{"formula": "Ca2OTe", "sg": "P4/nmm", "case": "holes", "xc": "HSE06 with spin–orbit coupling", "S (900 K, doping 1e+18 cm⁻³) [μV/K]": 657, "S (900 K, doping 1e+19 cm⁻³) [μV/K]": 459, "S (900 K, doping 1e+20 cm⁻³) [μV/K]": 265, "S (900 K, doping 1e+21 cm⁻³) [μV/K]": 101}